Simulation summary

Compound  Symmetry  Case  Method  Remark  Result  measured
cubic CaF₆Rb₂Zn  Fm3̄m, no. 225  -  DFT (r2SCAN)  -  softest optical mode frequency at q = 0 (negative if unstable) 73.67 cm⁻¹; relative permittivity εr (electronic contribution, averaged over directions) 2.214; n∞ (orientational average) 1.488; birefringence (ne − no) 0.000  -
tetragonal GeMg₂SiSr₂  P4mm, no. 99  -  PET-MAD-S 1.6 (machine-learned potential)  -  softest optical mode frequency at q = 0 (negative if unstable) 99.27 cm⁻¹  -
In2Al4P3As3  P3m1  +2% biaxial strain in the (0001) plane, other dimensions held  DFT-PBEsol  -  softest optical mode frequency at q = 0 (negative if unstable) 36.75 cm⁻¹  -
monoclinic ordered In₀.₅Ga₀.₅As  Cm, no. 8  cell parameters taken from InGaSb₂  DFT-PBEsol  -  softest optical mode frequency at q = 0 (negative if unstable) 50.06 cm⁻¹  -
NbMoSe3Te  P3m1  -1% biaxial strain in the (0001) plane  r2SCAN+D3(BJ)  -  softest optical mode frequency at q = 0 (negative if unstable) 23.92 cm⁻¹  -
tetragonal LaNiSc₂  P4/mmm, no. 123  -  BEEF-vdW  -  softest optical mode frequency at q = 0 (negative if unstable) 103.8 cm⁻¹  -
orthorhombic AuNbZn  Cmcm, no. 63  -  MACE-MPA-0 (machine-learned potential)  doubtful: it relaxed to a cell whose proportions differ from the given one's by over 8%  softest optical mode frequency at q = 0 (negative if unstable) -35.94 cm⁻¹  -
calcite-type magnesium carbonate  -  (0001) in-plane biaxial strain of -0.75%  DFT-PBEsol  -  softest optical mode frequency at q = 0 (negative if unstable) 213.6 cm⁻¹; average lattice thermal conductivity at 300 K 16.56 W m-1 K-1; lattice thermal conductivity κ⊥ (normal to c) at 300 K 16.63 W m-1 K-1; κL,c(300 K) 16.42 W m-1 K-1; lattice thermal conductivity (κxx + κyy + κzz)/3 at 300 K with one isotope per element 16.88 W m-1 K-1  unstrained MgCO3 (magnesite, R-3c): thermal conductivity 5.82 W/(m K) (298 K, natural), thermal conductivity 5.83 W/(m K), thermal conductivity 5.83 W/(m K) (polycrystal, 298 K, average over crystal orientations)
trigonal Br₆Mo  P3̄1m, no. 162  -  r2SCAN+D3(BJ)  -  softest optical mode frequency at q = 0 (negative if unstable) 45.61 cm⁻¹  -
hexagonal AsClTe  P6₃mc, no. 186  uniaxial [11̄00] strain of +1.2%  PET-MAD-S 1.6+D3(BJ) (machine-learned potential)  -  softest optical mode frequency at q = 0 (negative if unstable) 27.21 cm⁻¹  -
B2 ruthenium monosilicide  -  -3.6% strain along the [111] axis, no transverse cell relaxation  hybrid DFT (HSE06)  -  softest optical mode frequency at q = 0 (negative if unstable) 228.8 cm⁻¹  -
trigonal Cr₆N  P3̄1m, no. 162  -  DFT (r2SCAN)  -  softest optical mode frequency at q = 0 (negative if unstable) 84.40 cm⁻¹  -
orthorhombic As₃Ga₃NSb  Amm2, no. 38  cell parameters taken from Ga₃AlNAs₃  DFT (r2SCAN)  -  softest optical mode frequency at q = 0 (negative if unstable) 41.73 cm⁻¹  -
monoclinic AsGaNa  C2/m, no. 12  pressure: 1.5 GPa  hybrid DFT (HSE06)  -  softest optical mode frequency at q = 0 (negative if unstable) 83.24 cm⁻¹  -
tetragonal CuGa₂Te₄  P4̄2m, no. 111  -  DFT-PBEsol  -  softest optical mode frequency at q = 0 (negative if unstable) 55.17 cm⁻¹  -